Simulation summary

1. Rb$_{2}$N$_{2}$F (C2/m): r2SCAN shifted to the HSE06 gap theoretical offset of the absorption onset above the band gap 0.32 eV, absorption threshold for vertical transitions at α = 10 μm⁻¹ 1.64 eV, coefficient of direct absorption for 589 nm light 48 per μm, ideal PCE at 0.5 μm absorber thickness (direct transitions only) 22.4 %
2. copper indium sulfide (CuIn$_{2}$S$_{4}$) (Imma): r2SCAN shifted to the HSE06 gap theoretical offset of the absorption onset above the band gap 0.10 eV, absorption threshold for vertical transitions at α = 10 μm⁻¹ 1.62 eV, coefficient of direct absorption for 589 nm light 28 per μm, ideal PCE at 0.5 μm absorber thickness (direct transitions only) 28.9 %
3. Si2HI (P21): r2SCAN+rVV10 shifted to the HSE06 gap theoretical offset of the absorption onset above the band gap 0.48 eV, absorption threshold for vertical transitions at α = 10 μm⁻¹ 3.48 eV, coefficient of direct absorption for 589 nm light 0.80 per μm, ideal PCE at 0.5 μm absorber thickness (direct transitions only) 16.3 %
4. YBe3As3 (R-3): r2SCAN shifted to the HSE06 gap theoretical offset of the absorption onset above the band gap 0.90 eV, absorption threshold for vertical transitions at α = 10 μm⁻¹ 2.14 eV, coefficient of direct absorption for 589 nm light 8.3 per μm, ideal PCE at 0.5 μm absorber thickness (direct transitions only) 10.2 %
5. AcNiPuS4 (P-1): r2SCAN shifted to the HSE06 gap theoretical offset of the absorption onset above the band gap 0.15 eV, absorption threshold for vertical transitions at α = 10 μm⁻¹ 1.43 eV, coefficient of direct absorption for 589 nm light 35 per μm, ideal PCE at 0.5 μm absorber thickness (direct transitions only) 28.1 %
6. C20H26MnN4O12S2 (P-1): r2SCAN+rVV10 shifted to the HSE06 gap theoretical offset of the absorption onset above the band gap 0.68 eV, absorption threshold for vertical transitions at α = 10 μm⁻¹ 5.31 eV, coefficient of direct absorption for 589 nm light 0.00 per μm, ideal PCE at 0.5 μm absorber thickness (direct transitions only) 2.8 %
7. thallium plutonium vanadium oxide (TlPuVO$_{6}$) (C2): r2SCAN shifted to the HSE06 gap theoretical offset of the absorption onset above the band gap 0.12 eV, absorption threshold for vertical transitions at α = 10 μm⁻¹ 3.81 eV, coefficient of direct absorption for 589 nm light 0.00 per μm, ideal PCE at 0.5 μm absorber thickness (direct transitions only) 6.4 %
8. potassium lithium uranium telluride (K$_{2}$LiUTe$_{4}$) (P2/m): r2SCAN+rVV10 shifted to the HSE06 gap theoretical offset of the absorption onset above the band gap 0.04 eV, absorption threshold for vertical transitions at α = 10 μm⁻¹ 1.65 eV, coefficient of direct absorption for 589 nm light 20 per μm, ideal PCE at 0.5 μm absorber thickness (direct transitions only) 30.2 %
9. barium strontium plutonium nitride (BaSr$_{3}$Pu$_{2}$N$_{6}$) (C2/m): r2SCAN shifted to the HSE06 gap theoretical offset of the absorption onset above the band gap 0.02 eV, absorption threshold for vertical transitions at α = 10 μm⁻¹ 1.82 eV, coefficient of direct absorption for 589 nm light 7.6 per μm, ideal PCE at 0.5 μm absorber thickness (direct transitions only) 31.0 %
10. americium rhenium hydride (AmReH$_{9}$) (P6$_{3}$/mmc): r2SCAN shifted to the HSE06 gap theoretical offset of the absorption onset above the band gap 0.03 eV, absorption threshold for vertical transitions at α = 10 μm⁻¹ 1.83 eV, coefficient of direct absorption for 589 nm light 18 per μm, ideal PCE at 0.5 μm absorber thickness (direct transitions only) 31.8 %
11. Li$_{2}$ZnSiTe$_{4}$ (I$\bar{4}$): r2SCAN+rVV10 shifted to the HSE06 gap theoretical offset of the absorption onset above the band gap 0.53 eV, absorption threshold for vertical transitions at α = 10 μm⁻¹ 2.99 eV, coefficient of direct absorption for 589 nm light 0.00 per μm, ideal PCE at 0.5 μm absorber thickness (direct transitions only) 5.7 %
12. rubidium europium fluoride (Rb$_{2}$EuF$_{6}$) (P$\bar{3}$m1): r2SCAN shifted to the HSE06 gap theoretical offset of the absorption onset above the band gap 0.22 eV, absorption threshold for vertical transitions at α = 10 μm⁻¹ 2.69 eV, coefficient of direct absorption for 589 nm light 0.74 per μm, ideal PCE at 0.5 μm absorber thickness (direct transitions only) 16.9 %
13. MnSb$_{4}$SeS$_{6}$ (C2/m): r2SCAN+rVV10 shifted to the HSE06 gap theoretical offset of the absorption onset above the band gap 0.14 eV, absorption threshold for vertical transitions at α = 10 μm⁻¹ 1.53 eV, coefficient of direct absorption for 589 nm light 33 per μm, ideal PCE at 0.5 μm absorber thickness (direct transitions only) 28.2 %
14. calcium indium phosphide (Ca$_{11}$InP$_{9}$) (Iba2): r2SCAN shifted to the HSE06 gap theoretical offset of the absorption onset above the band gap 0.21 eV, absorption threshold for vertical transitions at α = 10 μm⁻¹ 2.54 eV, coefficient of direct absorption for 589 nm light 0.00 per μm, ideal PCE at 0.5 μm absorber thickness (direct transitions only) 14.6 %
15. cesium thallium technetium bromide (CsTlTcBr$_{6}$) (C2): r2SCAN+rVV10 shifted to the HSE06 gap theoretical offset of the absorption onset above the band gap 0.01 eV, absorption threshold for vertical transitions at α = 10 μm⁻¹ 2.37 eV, coefficient of direct absorption for 589 nm light 0.00 per μm, ideal PCE at 0.5 μm absorber thickness (direct transitions only) 15.1 %
16. GdSiO (R-3m): r2SCAN shifted to the HSE06 gap theoretical offset of the absorption onset above the band gap 0.32 eV, absorption threshold for vertical transitions at α = 10 μm⁻¹ 1.96 eV, coefficient of direct absorption for 589 nm light 13 per μm, ideal PCE at 0.5 μm absorber thickness (direct transitions only) 23.2 %
17. magnesium tin telluride (MgSn$_{5}$Te$_{6}$) (C2/m): r2SCAN+rVV10 shifted to the HSE06 gap theoretical offset of the absorption onset above the band gap 0.41 eV, absorption threshold for vertical transitions at α = 10 μm⁻¹ 1.04 eV, coefficient of direct absorption for 589 nm light 110 per μm, ideal PCE at 0.5 μm absorber thickness (direct transitions only) 7.1 %
18. AsN$_{2}$H$_{6}$ (P$\bar{1}$): r2SCAN+rVV10 shifted to the HSE06 gap theoretical offset of the absorption onset above the band gap 0.01 eV, absorption threshold for vertical transitions at α = 10 μm⁻¹ 0.61 eV, ideal PCE at 0.5 μm absorber thickness (direct transitions only) 18.0 %
19. lithium protactinium iodide (LiPaI$_{6}$) (C2): r2SCAN+rVV10 shifted to the HSE06 gap theoretical offset of the absorption onset above the band gap 0.26 eV, absorption threshold for vertical transitions at α = 10 μm⁻¹ 2.84 eV, coefficient of direct absorption for 589 nm light 0.00 per μm, ideal PCE at 0.5 μm absorber thickness (direct transitions only) 8.5 %
20. K$_{2}$TeS$_{4}$ (C2/m): r2SCAN+rVV10 shifted to the HSE06 gap theoretical offset of the absorption onset above the band gap 0.04 eV, absorption threshold for vertical transitions at α = 10 μm⁻¹ 2.69 eV, coefficient of direct absorption for 589 nm light 0.00 per μm, ideal PCE at 0.5 μm absorber thickness (direct transitions only) 13.0 %
21. SrEu(OH)2Br2 (Cm): r2SCAN shifted to the HSE06 gap theoretical offset of the absorption onset above the band gap 0.65 eV, absorption threshold for vertical transitions at α = 10 μm⁻¹ 3.63 eV, coefficient of direct absorption for 589 nm light 0.00 per μm, ideal PCE at 0.5 μm absorber thickness (direct transitions only) 3.8 %
22. TlGdOSe (P4/nmm): r2SCAN+rVV10 shifted to the HSE06 gap theoretical offset of the absorption onset above the band gap 0.62 eV, absorption threshold for vertical transitions at α = 10 μm⁻¹ 2.46 eV, coefficient of direct absorption for 589 nm light 4.6 per μm, ideal PCE at 0.5 μm absorber thickness (direct transitions only) 17.1 %
23. K2BaIrO5 (Immm): r2SCAN shifted to the HSE06 gap theoretical offset of the absorption onset above the band gap 0.17 eV, absorption threshold for vertical transitions at α = 10 μm⁻¹ 2.41 eV, coefficient of direct absorption for 589 nm light 1.1 per μm, ideal PCE at 0.5 μm absorber thickness (direct transitions only) 15.6 %
24. lithium vanadium oxide (LiV$_{2}$O$_{5}$) (Pmn2$_{1}$): r2SCAN+U shifted to the HSE06 gap theoretical offset of the absorption onset above the band gap 0.12 eV, absorption threshold for vertical transitions at α = 10 μm⁻¹ 2.70 eV, coefficient of direct absorption for 589 nm light 0.00 per μm, ideal PCE at 0.5 μm absorber thickness (direct transitions only) 6.3 %